We ran r2SCAN+U on RbAg<sub>2</sub>FeV<sub>2</sub>O<sub>8</sub> (space group P-3) (at 300 K) and found that its frequency at which the normalised accumulated lattice thermal conductivity reaches 50% is 43 cm-1 and its frequency at which the normalised accumulated lattice thermal conductivity reaches 90% is 213 cm-1. We ran r2SCAN+rVV10 on Pt<sub>2</sub>Se<sub>3</sub>S (space group P-3m1) (at 600 K) and found that its frequency at which the normalised accumulated lattice thermal conductivity reaches 50% is 58 cm-1 and its frequency at which the normalised accumulated lattice thermal conductivity reaches 90% is 115 cm-1. We ran r²SCAN on ZrAs2O7 (space group C2/c) (at 600 K) and found that its frequency at which the normalised accumulated lattice thermal conductivity reaches 50% is 55 cm-1 and its frequency at which the normalised accumulated lattice thermal conductivity reaches 90% is 253 cm-1. We ran r²SCAN on MnAl<sub>2</sub>Se<sub>3</sub>S (space group P1) (at 300 K) and found that its frequency at which the normalised accumulated lattice thermal conductivity reaches 50% is 40 cm-1 and its frequency at which the normalised accumulated lattice thermal conductivity reaches 90% is 80 cm-1. When Sr<sub>2</sub>Cu<sub>2</sub>TeO<sub>6</sub>Br<sub>2</sub> (space group P2<sub>1</sub>/c) (at 600 K) is calculated with r²SCAN, the frequency at which the normalised accumulated lattice thermal conductivity reaches 50% is 45 cm-1 and the frequency at which the normalised accumulated lattice thermal conductivity reaches 90% is 270 cm-1. We ran r²SCAN on LiBaF<sub>3</sub> (space group Pm-3m) (at 300 K) and found that its frequency at which the normalised accumulated lattice thermal conductivity reaches 50% is 83 cm-1 and its frequency at which the normalised accumulated lattice thermal conductivity reaches 90% is 279 cm-1. When TaTe<sub>4</sub> (space group P4/ncc) (at 600 K) is calculated with r2SCAN+rVV10, the frequency at which the normalised accumulated lattice thermal conductivity reaches 50% is 27 cm-1 and the frequency at which the normalised accumulated lattice thermal conductivity reaches 90% is 57 cm-1. When InAl3(BO3)4 (space group R32) (at 300 K) is calculated with r²SCAN, the frequency at which the normalised accumulated lattice thermal conductivity reaches 50% is 96 cm-1 and the frequency at which the normalised accumulated lattice thermal conductivity reaches 90% is 309 cm-1.